Calculated properties

Q: What does rev-vdW-DF2 give for InNbF8 (Amm2)?
A: The onset of strong absorption (10 per μm) is 4.827 eV, the reflectance at 589 nm is 7.556 %, the refractive index at 589 nm is 1.758, the extinction coefficient at 589 nm is 0.000, the refractive index at 193 nm is 1.882 and the extinction coefficient at 193 nm is 0.876.

Q: What does GGA-PBEsol give for ZnSb2SeSCl2 (Cm) (on the lattice of HgSb2SeSCl2)?
A: The onset of strong absorption (10 per μm) is 1.039 eV, the reflectance at 589 nm is 31.89 %, the refractive index at 589 nm is 3.231, the extinction coefficient at 589 nm is 1.036, the refractive index at 193 nm is 1.170 and the extinction coefficient at 193 nm is 1.748.

Q: What does GW (G0W0 from HSE06) give for Li₃LaAs₂ (No. 164)?
A: The onset of strong absorption (10 per μm) is 1.728 eV, the reflectance at 589 nm is 35.06 %, the refractive index at 589 nm is 3.675, the extinction coefficient at 589 nm is 0.882, the refractive index at 193 nm is 1.748 and the extinction coefficient at 193 nm is 2.339.

Q: What does GW (G0W0 from r2SCAN) give for chalcopyrite magnesium silicon arsenide (shear strain of +1.5% between the [100] and [001] directions)?
A: The onset of strong absorption (10 per μm) is 2.952 eV, the reflectance at 589 nm is 28.21 %, the refractive index at 589 nm is 3.265, the extinction coefficient at 589 nm is 0.001, the refractive index at 193 nm is 1.776 and the extinction coefficient at 193 nm is 2.443.